Computed values

crystal	space group	system	method	remark	result
Hf2PtP2	P63/mmc, No. 194	-	r2SCAN	-	ρλ along the worst axis 40.4 ×10⁻¹⁶ Ω m²
Zr2NiSb	Amm2, No. 38	-	HSE06	-	lowest Γ-point phonon frequency excluding acoustic modes (imaginary reported as negative) 74.79 cm⁻¹
C22H14O3	P-1, No. 2	-	HSE06	-	calculated E_gap 3.7 eV
Ba3Fe2PtO9	P63mc, No. 186	-	r2SCAN+U	-	one-dimensional r.m.s. amplitude of vibration of barium atoms at 0 K 0.035 Å; one-dimensional r.m.s. amplitude of vibration of iron atoms at 0 K 0.037 Å; one-dimensional r.m.s. amplitude of vibration of platinum atoms at 0 K 0.025 Å; one-dimensional r.m.s. amplitude of vibration of oxygen atoms at 0 K 0.060 Å
Be2LiGaSe4	I-42m, No. 121	-	r2SCAN	without LO-TO splitting	highest phonon wavenumber at q = 0 (without LO–TO splitting) 514 cm⁻¹
Fe3Si2O8	P21/c	temperature: 300	Boltzmann equation in the hybrid HSE06	-	average phonon linewidth as a percentage of frequency at 300 K from a BTE calculation at the HSE06 level 1.94 %; κ_C/(κ_P + κ_C) at 300 K (phonon BTE, HSE06) 8.72 %
Sn5TeSe4	C2/m, No. 12	hole-type charge carriers	HSE06 + SOC	-	largest ratio of power factor to scattering time at 300 K with a thermopower of at least 100 μV/K in magnitude 9.5 ×10¹⁰ W/(m K² s); largest ratio of power factor to scattering time at 600 K with a thermopower of at least 100 μV/K in magnitude 29 ×10¹⁰ W/(m K² s); largest ratio of power factor to scattering time at 900 K with a thermopower of at least 100 μV/K in magnitude 95 ×10¹⁰ W/(m K² s)
Ba2PdPt	P-3m1, No. 164	-	r2SCAN	-	shear modulus 17 GPa; Young's modulus 45 GPa